| Compound | Space group | Functional | Result |
|---|---|---|---|
| Zr₄C₂SbAs | #187 | DFT-r2SCAN | shear modulus 63.6 GPa; Young's modulus 168 GPa; Poisson ratio 0.32; density 7.05 g/cm³; hydrostatic bulk modulus 153 GPa; universal anisotropy index 1.8 |
| Ta₄W₃Pd | #47 | DFT-r2SCAN | shear modulus 90.0 GPa; Young's modulus 241 GPa; Poisson ratio 0.34; density 17.1 g/cm³; hydrostatic bulk modulus 248 GPa; universal anisotropy index 0.07 |
| LaMgAuIn | F-43m | DFT-r2SCAN | shear modulus 13.5 GPa; Young's modulus 37.8 GPa; Poisson ratio 0.40; density 8.03 g/cm³; hydrostatic bulk modulus 64.1 GPa; universal anisotropy index 0.02 |
| MnAuZn6 | P4/mmm | DFT-r2SCAN | shear modulus 33.4 GPa; Young's modulus 90.8 GPa; Poisson ratio 0.36; density 9.32 g/cm³; hydrostatic bulk modulus 106 GPa; universal anisotropy index 2.6 |
| GaNbO₄ | #12 | DFT-r2SCAN | shear modulus 67.3 GPa; Young's modulus 180 GPa; Poisson ratio 0.34; density 5.04 g/cm³; hydrostatic bulk modulus 188 GPa; universal anisotropy index 0.35 |
| Hf₃O₃N₂ | #8 | DFT-r2SCAN | shear modulus 81.0 GPa; Young's modulus 213 GPa; Poisson ratio 0.32; density 9.08 g/cm³; hydrostatic bulk modulus 194 GPa; universal anisotropy index 0.78 |
| CaPuO₄ | #166 | DFT-PBEsol | shear modulus 49 GPa; Young's modulus 132 GPa |
| ScMgZn₄ | #191 | DFT-r2SCAN | shear modulus 45.3 GPa; Young's modulus 112 GPa; Poisson ratio 0.24; density 5.45 g/cm³; hydrostatic bulk modulus 70.2 GPa; universal anisotropy index 0.58 |
| V2CuSn | P4/mmm | DFT-r2SCAN | shear modulus 42.4 GPa; Young's modulus 114 GPa; Poisson ratio 0.34; density 7.72 g/cm³; hydrostatic bulk modulus 119 GPa; universal anisotropy index 36 |
| Nb₂Fe₃Ga | #194 | DFT-r2SCAN | shear modulus 86.7 GPa; Young's modulus 221 GPa; Poisson ratio 0.28; density 8.43 g/cm³; hydrostatic bulk modulus 164 GPa; universal anisotropy index 0.66 |
| Y₃RhAl₃Ge₂ | #189 | DFT-r2SCAN | shear modulus 73.2 GPa; Young's modulus 177 GPa; Poisson ratio 0.21; density 5.60 g/cm³; hydrostatic bulk modulus 99.6 GPa; universal anisotropy index 0.33 |
| CaAs4 | P41212 | r²SCAN+rVV10 | shear modulus 17.3 GPa; Young's modulus 45.7 GPa; Poisson ratio 0.32; density 4.21 g/cm³; hydrostatic bulk modulus 43.2 GPa; universal anisotropy index 0.92 |
| Mg₅NiPt₆ | #71 | DFT-r2SCAN | shear modulus 66 GPa; Young's modulus 172 GPa |
| Sr₂BiAlS₅ | #36 | DFT-r2SCAN | shear modulus 25.2 GPa; Young's modulus 64.5 GPa; Poisson ratio 0.28; density 4.28 g/cm³; hydrostatic bulk modulus 47.9 GPa; universal anisotropy index 0.68 |
| GdTi₂O₅ | #55 | r²SCAN+U | shear modulus 70.6 GPa; Young's modulus 184 GPa; Poisson ratio 0.31; density 5.77 g/cm³; hydrostatic bulk modulus 154 GPa; universal anisotropy index 0.50 |
| TaNb6Rh | Amm2 | DFT-r2SCAN | shear modulus 70.5 GPa; Young's modulus 189 GPa; Poisson ratio 0.34; density 10 g/cm³; hydrostatic bulk modulus 196 GPa; universal anisotropy index 0.09 |